Calculated properties

[r²SCAN+rVV10] Ca₃Cu₂O₄I₂ [I4/mmm]: energy above hull (E_hull) = 0.0 meV atom⁻¹, cohesive energy per atom = 4.67 eV per atom, calculated density = 4.88 g/cm3, formation energy with SOC = -2.008 eV per atom
[DFT (r2SCAN)] AgInGe₂O₆ [C2/c]: energy above hull (E_hull) = 90 meV atom⁻¹, cohesive energy per atom = 4.50 eV per atom, calculated density = 5.91 g/cm3